DFT results

orthorhombic Pr4O8PCl (Pmn2_1, No. 31) / DFT (r2SCAN) (remark: signs depend on the cell's orientation) / SHG coefficient d31: 1.13 pm/V / SHG coefficient d33: -0.92 pm/V / SHG coefficient d32: -0.09 pm/V
trigonal LiKSO4 (P31c, No. 159) / DFT (r2SCAN) (remark: signs depend on the cell's orientation) / SHG coefficient d33: 0.73 pm/V / SHG coefficient d31: -0.47 pm/V / SHG coefficient d11: 0.41 pm/V
monoclinic CsVO5Se (P2_1, No. 4) / DFT (r2SCAN) (remark: signs depend on the cell's orientation) / SHG coefficient d22: -4.51 pm/V / SHG coefficient d14: 2.23 pm/V / SHG coefficient d16: -2.23 pm/V / SHG coefficient d23: -1.19 pm/V
monoclinic ordered CdSiAs0.5P1.5 (C2, No. 5) / DFT (r2SCAN) (remark: signs depend on the cell's orientation) / SHG coefficient d23: 70.9 pm/V / SHG coefficient d16: -67.2 pm/V / SHG coefficient d14: 50.4 pm/V / SHG coefficient d22: 1.20 pm/V
c-Na3PSe4 / DFT (r2SCAN) (remark: signs depend on the cell's orientation) / SHG coefficient d14: 21.0 pm/V
monoclinic MoO3 (Pc, No. 7) / DFT (r2SCAN) (remark: signs depend on the cell's orientation) / SHG coefficient d12: -10.0 pm/V / SHG coefficient d33: -8.31 pm/V / SHG coefficient d13: -7.47 pm/V / SHG coefficient d11: -4.88 pm/V / SHG coefficient d31: 3.44 pm/V / SHG coefficient d32: -1.91 pm/V
pseudocubic In2CdSe4 / DFT (r2SCAN) (remark: signs depend on the cell's orientation) / SHG coefficient d14: 38.3 pm/V
wurtzite AlAs (P63mc) / DFT (r2SCAN) (remark: signs depend on the cell's orientation) / SHG coefficient d33: 26.7 pm/V / SHG coefficient d31: -11.1 pm/V
orthorhombic Au2Se3O10 (Cmc2_1, No. 36) / DFT (r2SCAN) (remark: signs depend on the cell's orientation) / SHG coefficient d31: 3.16 pm/V / SHG coefficient d32: 2.58 pm/V / SHG coefficient d33: -1.20 pm/V
tetragonal Al14Sr12O33 (I-4, No. 82) / DFT (r2SCAN) (remark: signs depend on the cell's orientation) / SHG coefficient d31: 0.23 pm/V / SHG coefficient d14: 0.08 pm/V
chalcopyrite CuBS2 / DFT (r2SCAN) (remark: signs depend on the cell's orientation) / SHG coefficient d14: 7.37 pm/V
tetragonal SnZn2S4 (I-42m, No. 121) / DFT (r2SCAN) (remark: signs depend on the cell's orientation) / SHG coefficient d14: -22.9 pm/V